At the HSE06+D3 level, orpiment (As₂S₃) shows a θ_D of 261 K. In experiments on As2S3 (amorphous), the Debye temperature is 165 K (low-temperature limit).